Compound & Space group & Theory & Result \\
\hline
MgZr3Ir2NiAl2 & Amm2 & r2SCAN+SOC & unit cell volume (18 atoms) 310.1 Å³ \\
monoclinic Fr2PI3Br2 & Cm & r2SCAN & unit cell volume 757.0 Å³; number of formula units Z 2 \\
monoclinic Pt2TaSe2S3Te & Cm & BEEF-vdW & unit cell volume (Z = 2) 417.1 Å³; volume per atom 23.17 Å³ \\
monoclinic FeHg4Ag8Ge3O16 & C2 & r2SCAN & unit cell volume (64 atoms) 942.1 Å³ \\
tetragonal TiHf2O6 & P42/mnm & r2SCAN & unit cell volume 212.6 Å³; number of formula units Z 2 \\
orthorhombic Ti2GdTlO6 & Pmc21 & r2SCAN & unit cell volume (20 atoms) 242.2 Å³; volume per atom 12.11 Å³ \\
trigonal Al5In3P8 & P3m1 & PBEsol & unit cell volume (16 atoms) 355.4 Å³ \\
orthorhombic TiHf3O8 & Immm & LDA & unit cell volume (24 atoms) 278.3 Å³; volume per atom 11.60 Å³ \\
tetragonal MoBaSb2 & I4/mmm & PBEsol & unit cell volume 446.2 Å³; number of atoms in the cell 16 \\
RuCu2Al2 & P3m1 & AM05 & unit cell volume 71.10 Å³; number of atoms in the cell 5; volume per atom 14.22 Å³ \\
trigonal MgSi11C11 & P3m1 & PBEsol & unit cell volume (23 atoms) 242.2 Å³ \\
cubic AlMn3B & Pm-3m & r2SCAN & unit cell volume 65.25 Å³; number of formula units Z 1 \\